{"compound": "BeO", "space_group": "P63/m", "method": "r2SCAN", "F_vib including zero-point energy at 50 K [meV per atom]": 115, "F_vib including zero-point energy at 100 K [meV per atom]": 114, "F_vib including zero-point energy at 200 K [meV per atom]": 112, "F_vib including zero-point energy at 298 K [meV per atom]": 107, "F_vib including zero-point energy at 600 K [meV per atom]": 62, "F_vib including zero-point energy at 1000 K [meV per atom]": -45}
{"compound": "MnHfV₂O₆", "space_group": "P1", "method": "r2SCAN+U", "elastic shear modulus [GPa]": 75.0, "E-modulus [GPa]": 199, "Poisson's ratio σ": 0.32, "D_calc [g/cc]": 6.48, "bulk modulus of elasticity [GPa]": 187, "A^U": 0.06}
{"compound": "Ta₂Nb₃Fe", "space_group": "Cmmm", "method": "r2SCAN", "electric field gradient Vzz at Ta [×10²¹ V/m²]": -4.67, "electric field gradient asymmetry η at the tantalum nucleus": 0.35, "absolute value of eQV_zz/h at the tantalum nucleus [MHz]": 358, "max. NQR freq. (Ta) [MHz]": 75.7, "electric field gradient Vzz at Fe [×10²¹ V/m²]": 2.70, "electric field gradient asymmetry η at the iron nucleus": 0.90}
{"compound": "HfTiCu", "space_group": "P4/nmm", "method": "PET-MAD-S 1.6 (machine-learned potential)", "volume per atom [Å³/atom]": 16.8}
{"compound": "CdHgZn2Te4", "space_group": "Cm", "system": "-1% uniaxial strain along [100]", "method": "r2SCAN", "min. optical phonon freq. at Γ (imag. as negative) [1/cm]": 23.28}
{"compound": "grossular (Ca₃Al₂Si₃O₁₂)", "method": "r2SCAN", "Raman shift of the strongest line [1/cm]": 878, "percent area of the most intense Raman band": 42, "Raman efficiency dS/dΩ of the most intense line [×10⁻⁹ per cm per sr]": 23, "combined scattering efficiency of all Raman-active modes [×10⁻⁹ per cm per sr]": 54, "Tr(ε∞)/3": 3.05}
{"compound": "Y2Fe2Al", "space_group": "P4/mbm", "method": "r2SCAN", "DOS at the Fermi level [per eV per atom]": 0.63}
{"compound": "Sr3LaZnRuO8", "space_group": "Amm2", "method": "r2SCAN+rVV10", "volume per atom [Å³/atom]": 13.7}
{"compound": "GaSe", "space_group": "C2/m", "system": "O on Se's site, site 4i at 0.34 0 0.32, in the growth that favours it most", "method": "r2SCAN+rVV10 with HSE06 band edges", "defect formation energy of the 0 charge state for EF at the valence band edge [eV]": 0.93, "defect formation energy of the -1 charge state for EF at the valence band edge [eV]": 3.60, "defect formation energy of the -2 charge state for EF at the valence band edge [eV]": 5.20}
{"compound": "BiCoTeO₆", "space_group": "P3̄1c", "method": "r2SCAN+U", "square root of the c-axis mean-square displacement (MSD) of Bi at 298 K [Å]": 0.074, "root mean square atomic displacement (Bi, ⊥ c, 298 K) [Å]": 0.076, "square root of the c-axis mean-square displacement (MSD) of Co at 298 K [Å]": 0.067, "root mean square atomic displacement (Co, ⊥ c, 298 K) [Å]": 0.054, "square root of the c-axis mean-square displacement (MSD) of Te at 298 K [Å]": 0.064, "root mean square atomic displacement (Te, ⊥ c, 298 K) [Å]": 0.053}
{"compound": "InSiP3", "space_group": "Pnma", "system": "self-trapped electron", "method": "r2SCAN", "remark": "no self-trapped carrier was found", "trapping energy E_trap [eV]": 0.00}
{"compound": "RbTi₂Br₆", "space_group": "C2/m", "method": "r2SCAN+U+rVV10", "electric field gradient Vzz at Rb [×10²¹ V/m²]": -3.90, "electric field gradient asymmetry η at the rubidium nucleus": 0.19, "absolute value of eQV_zz/h at the rubidium nucleus [MHz]": 12.6, "max. NQR freq. (Rb) [MHz]": 6.33, "electric field gradient Vzz at Ti [×10²¹ V/m²]": 5.03, "electric field gradient asymmetry η at the titanium nucleus": 0.64}